Simulation summary

Q: What does revPBE+D3 give for K2Si4O9 in P6_3/m, hexagonal?
A: The unit cell volume (Z = 2) is 365.7 Å³.

Task: estimate the r²SCAN result for ZrSrO3 in P2_1/m, monoclinic.
Answer: unit-cell volume 186.6 Å³, number of formula units Z 2 and volume per atom 18.66 Å³